Simulation summary

PET-OMat-S (machine-learned potential) gives Sc2CoSiAs4 [P-6m2, No. 187] a volume of the conventional unit cell (8 atoms) of 190.4 Å³.

r2SCAN+U predicts that KPuMo2O8 [P-3m1, No. 164] has a unit cell volume (12 atoms) of 232.9 Å³ and a volume per atom of 19.41 Å³.

r²SCAN predicts that FeCo2Pd2Pt [Cmmm] has a unit cell volume of 162.0 Å³ and a number of atoms in the cell of 12.

PBEsol gives InAlNAs [R3m, No. 160] a cell volume (hexagonal axes) of 224.0 Å³ and a number of formula units Z of 3.

r²SCAN predicts that Na5Y4Si4O16F [I-4] has a volume of the conventional unit cell of 721.2 Å³ and a number of atoms in the cell of 60.

r²SCAN predicts that B2 LaZn has a volume of the unit cell (2 atoms) of 52.85 Å³.

GAM predicts that HfMnCoGe [F-43m, No. 216] has a unit-cell volume (Z = 4) of 213.4 Å³.

PBEsol gives ScNiIr6 [Fm-3m, No. 225] a unit cell volume of 449.3 Å³ and a number of formula units Z of 4.

PBEsol gives TaNb5P6 [Pmm2] a cell volume of 186.8 Å³, a number of formula units Z of 1 and a volume per atom of 15.57 Å³.

r²SCAN gives Ag2ScBO4 [I-4] a volume of the conventional unit cell (Z = 2) of 193.6 Å³.

LDA gives Sr2CdH6 [I4/mmm, No. 139] a unit cell volume of 214.2 Å³ and a number of formula units Z of 2.

r²SCAN gives Au3In5Sb [Imm2] a unit cell volume (Z = 2) of 435.2 Å³.

PET-OMAD-S (machine-learned potential) predicts that K2PdCl4 [P4/mmm, No. 123] has a cell volume V (Z = 1) of 199.8 Å³.

r2SCAN+rVV10 gives Cs2LiLuBi2 [Ibam, No. 72] a unit cell volume of 949.7 Å³ and a number of atoms in the cell of 24.

rVV10 gives OsC4O4 [Ibam, No. 72] a conventional cell volume of 560.5 Å³, a number of atoms in the cell of 36 and a volume per atom of 15.57 Å³.

r²SCAN gives RhPt3Zn [Cmcm] a conventional cell volume of 291.6 Å³, a number of formula units Z of 4 and a volume per atom of 14.58 Å³.